C7 Mo4 Ti3 (space group R-3m, rhombohedral), spin-orbit: if heavy; phonons alone in r2SCAN, at 300 K; resistivity due to electron-phonon scattering at 300 K 65.65 micro-ohm cm; conduction-electron mean free path at 300 K calculated with r2SCAN plus any correction for spin-orbit interaction 8.7 nm
MnCo2Ga4 (space group R-3m); phonons alone in PBEsol, with the spins held in order, at 300 K; resistivity due to electron-phonon scattering at 300 K 16.20 micro-ohm cm; mean free path of conduction electrons at 300 K limited by lattice vibrations alone 9.7 nm
Al4 Co4 Fe4 Ga1 Si3 (space group P-43m, cubic), spin-orbit: if heavy; phonons alone in r2SCAN, at 300 K; resistivity due to electron-phonon scattering at 300 K 2.66 micro-ohm cm; conduction-electron mean free path at 300 K calculated with r2SCAN plus any correction for spin-orbit interaction 94.7 nm